Calculated properties

Calculations on Co3Fe8O14(OH)2 in Cm with r²SCAN+U yield a unit cell volume of 607.8 Å³, a number of formula units Z of 2 and a volume per atom of 10.48 Å³.
With PET-OMat-S (machine-learned potential), we obtain for orthorhombic Pd3 Te2 in Cmcm, No. 63 a unit cell volume of 404.4 Å³ and a number of formula units Z of 4.